{"formula": "Sr₄(CN₂)N₂", "sg": "#62", "xc": "r²SCAN", "hull distance [meV/atom]": 0.0, "E_coh [eV/atom]": 4.61, "density [g/cm^3]": 4.12}
{"formula": "RbV3O8", "sg": "P21/m", "xc": "r²SCAN", "hull distance [meV/atom]": 0.0, "E_coh [eV/atom]": 5.65, "density [g/cm^3]": 3.66}
{"formula": "AgGa2Br8", "sg": "C2/m", "xc": "r²SCAN+rVV10", "hull distance [meV/atom]": 4, "E_coh [eV/atom]": 2.66, "density [g/cm^3]": 4.15}
{"formula": "K3Ce2NpSe6", "sg": "C2/m", "xc": "r²SCAN+rVV10", "hull distance [meV/atom]": 0.0, "E_coh [eV/atom]": 4.67, "density [g/cm^3]": 4.97, "heat of formation with spin-orbit effects included [eV/atom]": -1.937}
{"formula": "Ce2TiWN6", "sg": "P21/c", "xc": "r²SCAN", "hull distance [meV/atom]": 36, "E_coh [eV/atom]": 6.31, "density [g/cm^3]": 8.23, "heat of formation with spin-orbit effects included [eV/atom]": -1.375}
{"formula": "AuInI₄", "sg": "#82", "xc": "r²SCAN+rVV10", "hull distance [meV/atom]": 55, "E_coh [eV/atom]": 2.41, "density [g/cm^3]": 5.83, "heat of formation with spin-orbit effects included [eV/atom]": -0.346}
{"formula": "BeHBr", "sg": "#36", "xc": "r²SCAN+rVV10", "hull distance [meV/atom]": 0.0, "E_coh [eV/atom]": 3.20, "density [g/cm^3]": 3.05}
{"formula": "NaCuHfTe₂S", "sg": "#63", "xc": "r²SCAN", "hull distance [meV/atom]": 57, "E_coh [eV/atom]": 4.12, "density [g/cm^3]": 6.31, "heat of formation with spin-orbit effects included [eV/atom]": -0.977}
{"formula": "Ra₂Cu₂Cm₂Ti₂O₁₁", "sg": "#123", "xc": "r²SCAN+U", "remark": "One compound that might be among its lowest competing phases, Ra10Cu15Cm5O33 (structure by analogy, space group P-1, with 63 atoms in its primitive cell), went uncalculated, so the energy above the hull may be too low", "hull distance [meV/atom]": 7}
{"formula": "Ca₃MgSi₂O₈", "sg": "#15", "xc": "r²SCAN", "hull distance [meV/atom]": 18, "E_coh [eV/atom]": 6.11, "density [g/cm^3]": 3.33, "measured": "Ca3MgSi2O8 (merwinite, P21/c): density = 3.33 g/cm³"}
{"formula": "Na₄ErY₃Se₈", "sg": "#166", "xc": "r²SCAN+rVV10", "hull distance [meV/atom]": 0.0, "density [g/cm^3]": 4.80}
{"formula": "Cs₃Rb₂PuF₉", "sg": "#164", "xc": "r²SCAN+U", "hull distance [meV/atom]": 55, "density [g/cm^3]": 4.31}
{"formula": "NaLiNpBr₆", "sg": "#163", "xc": "r²SCAN+U", "hull distance [meV/atom]": 0.0, "density [g/cm^3]": 4.43}
{"formula": "K₂NaOCl", "sg": "#38", "xc": "r²SCAN+rVV10", "hull distance [meV/atom]": 61, "E_coh [eV/atom]": 3.06, "density [g/cm^3]": 2.15}
{"formula": "BeGaAlSe₄", "sg": "#82", "xc": "r²SCAN", "hull distance [meV/atom]": 0.0, "E_coh [eV/atom]": 3.79, "density [g/cm^3]": 4.45}
{"formula": "C₁₀H₈Br₂CdI₂N₂", "sg": "#14", "xc": "r²SCAN+rVV10", "hull distance [meV/atom]": 305, "E_coh [eV/atom]": 4.57, "density [g/cm^3]": 3.01, "heat of formation with spin-orbit effects included [eV/atom]": -0.065}
{"formula": "Na₂CeCu₂Se₄", "sg": "#12", "xc": "r²SCAN", "hull distance [meV/atom]": 6, "E_coh [eV/atom]": 3.86, "density [g/cm^3]": 5.12}
{"formula": "CAs2O5", "sg": "P1", "xc": "r²SCAN+rVV10", "hull distance [meV/atom]": 57, "E_coh [eV/atom]": 4.78, "density [g/cm^3]": 3.60}
{"formula": "Na₃MoN₃", "sg": "#9", "xc": "r²SCAN", "hull distance [meV/atom]": 0.0, "E_coh [eV/atom]": 3.86, "density [g/cm^3]": 3.26}
{"formula": "Rb2CaP2O6", "sg": "R-3m", "xc": "r²SCAN", "hull distance [meV/atom]": 0.0, "E_coh [eV/atom]": 5.14, "density [g/cm^3]": 3.58}
{"formula": "quartz-type GaAsO₄", "xc": "r²SCAN", "hull distance [meV/atom]": 0.0, "E_coh [eV/atom]": 4.50, "density [g/cm^3]": 4.20, "measured": "density = 4.2 g/cm³ (hexagonal, calculated from X-ray cell)"}
{"formula": "Cs₄PdAs₂S₈", "sg": "#2", "xc": "r²SCAN+rVV10", "hull distance [meV/atom]": 0.0, "E_coh [eV/atom]": 3.44, "density [g/cm^3]": 3.74}
{"formula": "MgCdSeS", "sg": "#160", "xc": "r²SCAN+rVV10", "hull distance [meV/atom]": 68, "E_coh [eV/atom]": 3.38, "density [g/cm^3]": 4.05}
{"formula": "BaSr2Pd2", "sg": "Cmc21", "xc": "r²SCAN+rVV10", "hull distance [meV/atom]": 36, "E_coh [eV/atom]": 3.47, "density [g/cm^3]": 5.18}